Compound, Method, Density [g/cm³], Number density [atoms/nm³], Mean coordination
Se0.53As0.32Ga0.15 glass, a learned potential, 4.479, 35.357, 2.733